{"formula": "AsIn", "sg": "P4_2/mnm", "xc": "SCAN+rVV10", "conventional cell volume (8 atoms) [Å³]": 236.5}
{"formula": "ZnSiO3", "sg": "R3m", "xc": "SevenNet-l3i5+D3(BJ) (machine-learned potential)", "conventional cell volume (hexagonal axes, Z = 3) [Å³]": 163.6, "volume per atom [Å³]": 10.91}
{"formula": "B2 MoW", "sg": "Pm-3m", "xc": "PBEsol", "conventional cell volume [Å³]": 30.84, "number of formula units Z": 1}
{"formula": "Ba6Ni2S3O5", "sg": "C2", "xc": "PET-OMat-S (machine-learned potential)", "conventional cell volume [Å³]": 771.3, "number of atoms in the cell": 32}
{"formula": "LiO3", "sg": "I4_1md", "xc": "r²SCAN", "conventional cell volume [Å³]": 318.7, "number of atoms in the cell": 16, "volume per atom [Å³]": 19.92}
{"formula": "Mg3Zr", "sg": "P4/nmm", "xc": "r²SCAN", "conventional cell volume [Å³]": 182.1, "number of atoms in the cell": 8}
{"formula": "zinc-blende AlP", "sg": "F-43m", "xc": "r²SCAN", "conventional cell volume [Å³]": 164.4, "number of formula units Z": 4}
{"formula": "CGe5PbSi5", "sg": "P3m1", "xc": "PBEsol", "conventional cell volume (12 atoms) [Å³]": 248.3}
{"formula": "2H-AsGa", "xc": "PET-OMAD-S+D3(BJ) (machine-learned potential)", "conventional cell volume [Å³]": 87.92, "number of atoms in the cell": 4}
{"formula": "CTa", "sg": "P6_3/mmc", "xc": "SCAN", "conventional cell volume [Å³]": 51.59, "number of atoms in the cell": 4}
{"formula": "As2CrZr", "sg": "P-3m1", "xc": "r²SCAN", "conventional cell volume [Å³]": 75.04, "number of formula units Z": 1}
{"formula": "SrBi2O4", "sg": "R-3m", "xc": "LDA", "conventional cell volume (hexagonal axes) [Å³]": 390.5, "number of formula units Z": 3, "volume per atom [Å³]": 18.59}
{"formula": "Al2InN6Sc3", "sg": "C2/m", "xc": "PBEsol", "conventional cell volume [Å³]": 253.4, "number of formula units Z": 2}
{"formula": "GeHf2N4", "sg": "R3m", "xc": "SevenNet-0 (machine-learned potential)", "conventional cell volume (hexagonal axes) [Å³]": 519.4, "number of formula units Z": 6}
{"formula": "Ag2BaSe2", "sg": "C2/m", "xc": "r2SCAN+rVV10", "conventional cell volume [Å³]": 261.0, "number of atoms in the cell": 10}
{"formula": "LiLuTe2", "sg": "R-3m", "xc": "HSE06", "conventional cell volume (hexagonal axes, Z = 3) [Å³]": 332.7}
{"formula": "Sr2SeTe", "sg": "R-3m", "xc": "PET-MAD-S 1.6 (machine-learned potential)", "conventional cell volume (hexagonal axes) [Å³]": 407.8, "number of formula units Z": 3}
{"formula": "Al2GeLa6S14", "sg": "P3", "xc": "r²SCAN", "conventional cell volume [Å³]": 544.2, "number of atoms in the cell": 23}
{"formula": "Al2AuCo", "sg": "P4/mmm", "xc": "r²SCAN", "conventional cell volume [Å³]": 54.88, "number of atoms in the cell": 4, "volume per atom [Å³]": 13.72}
{"formula": "GaSb-I", "xc": "PET-MAD-S 1.6 (machine-learned potential)", "conventional cell volume (8 atoms) [Å³]": 231.3}
{"formula": "PtS3Se2Y6", "sg": "C2/m", "xc": "r²SCAN", "conventional cell volume [Å³]": 546.5, "number of formula units Z": 2}
{"formula": "HfCuPb", "sg": "P63/mmc", "xc": "r2SCAN-L", "conventional cell volume [Å³]": 115.6, "number of formula units Z": 2}
{"formula": "N4ZnZr3", "sg": "I4/mmm", "xc": "r2SCAN+D3(BJ)+SOC", "conventional cell volume [Å³]": 185.1, "number of formula units Z": 2, "volume per atom [Å³]": 11.57}
{"formula": "BaPt2B2", "sg": "I4/mmm", "xc": "LDA", "conventional cell volume (Z = 2) [Å³]": 168.0}